Calculated properties

At the isotropic Eliashberg theory in r²SCAN level, V3B7 (space group P6/m) (spin-orbit: if heavy) shows an isotropic Eliashberg Tc of 0.0 K. At the r²SCAN+U+rVV10 level, RbTlCo2Br6 (space group C2/c) shows a formation energy per atom of -0.95 eV per atom. At the r2SCAN level, V2CuGa (space group Pmmm) (remark: The state that began with all its spins parallel has moments of quite other sizes, and lies 117 meV per spin above this order in r2SCAN, which is far less than in the model. So its spins don't follow the model, and none of these values can be relied on) shows a Neel temperature of 923 K, a mean-field ordering temperature of 1270 K, a paramagnetic Curie–Weiss temperature of -1200 K, a spin wave (SW) bandwidth WSW of 509 meV, a maximum spin-wave velocity of 120 km/s and a minimum spin-wave velocity of 93 km/s. According to PET-OMat-S (machine-learned potential), Ni6Au2Sn4BiSb (space group P1) has a formation energy per atom of -0.15 eV per atom. At the r2SCAN level, CaBe2P2 (space group P-3m1) (at 300 K) shows a phonon frequency at 50% of cumulative κ_lat (grain size 100 nm) of 171 1/cm and a phonon frequency at 90% of cumulative κ_lat (grain size 100 nm) of 276 1/cm. At the DD-PBE0 level, thortveitite-type In2Si2O7 (-2% uniaxial strain along [001]) shows a calculated lowest direct band-gap energy E_dir of 6.179 eV. At the r²SCAN + spin-orbit coupling level, Ag3PS3 (space group C2/c) shows a spin splitting ΔEVB of 0.00 meV, a valence-band spin-splitting coefficient α of 0.00 eV Å, a spin-splitting energy ΔE (CB) of 0.00 meV and a conduction band spin splitting parameter αc of 0.00 eV Å. At the r²SCAN+rVV10 level, C12H16Cu2N8 (space group Fdd2) shows a hole effective mass along [100] of 2.7 mₑ and a hole mass parallel to the c-axis of 11 mₑ. At the PBEsol level, BaNiSn2Ge (space group I4mm) (on the lattice of SrNiSn2Ge) shows a ρph(300 K) in the ab plane of 18.96 uOhm cm, a c-axis electron-phonon resistivity at 300 K of 24.67 uOhm cm, an electron-phonon coupling strength λ of 0.302 and an electron MFP at 300 K of 10.36 nm. According to r²SCAN+rVV10, wurtzite GaSb (space group P63mc) has a phonon free energy at 50 K of 26 meV atom⁻¹, a phonon free energy at 100 K of 21 meV atom⁻¹, a phonon free energy at 298 K of -37 meV atom⁻¹, a phonon free energy at 600 K of -186 meV atom⁻¹ and a phonon free energy at 1000 K of -443 meV atom⁻¹. According to r2SCAN, LaAl4Cm3O12 (space group R32) has an E_above_hull of 3 meV atom⁻¹, an atomization energy per atom of 6.69 eV per atom, a density ρ of 9.19 g/cc, a total moment μ_tot of 7 μB per formula unit and a ΔHf (incl. SOC) of -3.493 eV per atom. According to r²SCAN + spin-orbit coupling, BiSbTe3 (space group P2/m) (remark: The undoped crystal's own electrons and holes change the coefficient by 10 μV/K or more up to 10¹⁹ per cm³ at 300 K, up to 10²⁰ at 600 K and up to 10²⁰ at 900 K, and the second set's often at heavier doping and lower temperature too. Those values hang on the gap, and on giving electrons and holes the same relaxation time. r2SCAN usually makes a gap too narrow. HSE06 gives these bands a gap of 0.12 eV) has an undoped Seebeck coefficient along the third-best conducting direction at 300 K of 286 μV K⁻¹, an undoped Seebeck coefficient along the third-best conducting direction at 600 K of 227 μV K⁻¹ and an undoped Seebeck coefficient along the third-best conducting direction at 900 K of 182 μV K⁻¹. At the r²SCAN + spin-orbit coupling level, CB electrons in Cu3AsSeS3 (space group Cm) (remark: The undoped crystal's own electrons and holes change the coefficient by 10 μV/K or more up to 10²⁰ per cm³ at 300 K, up to 10²⁰ at 600 K and up to 10²¹ at 900 K, and the second set's often at heavier doping and lower temperature too. Those values, of which some even have their sign reversed, hang on the overlap, and on giving electrons and holes the same relaxation time. r2SCAN can close a real gap. HSE06 gives these bands a gap of 0.39 eV) shows a thermoelectric power (TEP) at 300 K with doping of 1e+18 per cubic centimetre of 34 μV K⁻¹, a thermoelectric power (TEP) at 300 K with doping of 1e+19 per cubic centimetre of 31 μV K⁻¹, a thermoelectric power (TEP) at 300 K with doping of 1e+20 per cubic centimetre of 6 μV K⁻¹ and a thermoelectric power (TEP) at 300 K with doping of 1e+21 per cubic centimetre of -28 μV K⁻¹. According to r²SCAN with HSE06 band edges, an interstitial H atom in BaLa2ZnS5 (space group I4/mcm) has a transition level ε(1-/1+) measured from the VBM of 1.92 eV and a transition level ε(1-/1+) measured down from the CBM of 0.41 eV. According to r2SCAN, Ra4Au3 (space group C2/m) has a formation energy per atom of -0.62 eV per atom. According to r²SCAN+U, Na3Ni(AsO4)(CO3) (space group P21/m) has a volume of 11.9 Å³/atom. According to r2SCAN, NaScIn2F6 (space group R3m) has a Sc NQCC (absolute value) of 2.84 MHz and a highest NQR transition frequency for Sc of 0.609 MHz. According to r2SCAN, La2PdSn3 (space group Pmm2) has a Bader partial charge averaged over La sites of 1.50 e, a Bader partial charge averaged over Pd sites of -1.00 e and a Bader partial charge averaged over Sn sites of -0.67 e. According to r²SCAN + spin-orbit coupling, hole carriers in InSe3 (space group P1) (remark: The undoped crystal's own electrons and holes change the coefficient by 10 μV/K or more up to 10¹⁹ per cm³ at 900 K, and the second set's often at heavier doping and lower temperature too. Those values, of which some even have their sign reversed, hang on the gap, and on giving electrons and holes the same relaxation time. r2SCAN usually makes a gap too narrow. HSE06 gives these bands a gap of 1.40 eV) has a thermoelectric power (TEP) at 300 K with doping of 1e+18 per cubic centimetre of 623 μV K⁻¹, a thermoelectric power (TEP) at 300 K with doping of 1e+19 per cubic centimetre of 426 μV K⁻¹, a thermoelectric power (TEP) at 300 K with doping of 1e+20 per cubic centimetre of 233 μV K⁻¹ and a thermoelectric power (TEP) at 300 K with doping of 1e+21 per cubic centimetre of 67 μV K⁻¹. At the r2SCAN level, MoRu4Al3 (space group P4/mmm) shows a dNN(Ru–Al) of 2.60 Å and a dNN(Mo–Ru) of 2.61 Å. According to r2SCAN, Rh2(SO4)3 (space group R-3) has a Rh RMS displacement per axis at 298 K of 0.065 Å, a S RMS displacement per axis at 298 K of 0.070 Å and an O RMS displacement per axis at 298 K of 0.104 Å. At the r2SCAN level, the (011) Ca2RhCuIn surface (space group Imm2) (terminated by In over Rh) shows a work function Φ of 3.75 eV. At the r²SCAN + spin-orbit coupling level, NaCdAs (space group Pnma) (remark: The undoped crystal's own electrons and holes change the coefficient by 10 μV/K or more up to 10¹⁹ per cm³ at 300 K, up to 10¹⁹ at 600 K and up to 10²⁰ at 900 K, and the second set's often at heavier doping and lower temperature too. Those values, of which some even have their sign reversed, hang on the gap, and on giving electrons and holes the same relaxation time. r2SCAN can close a real gap. HSE06 gives these bands a gap of 0.14 eV) shows a thermoelectric power of the undoped crystal parallel to the c axis at 900 K of -100 μV K⁻¹. According to r2SCAN, AuScSnS3 (space group Cmcm) (at 300 K) has an ω at 50% κph accumulation of 67 1/cm and an ω at 90% κph accumulation of 212 1/cm.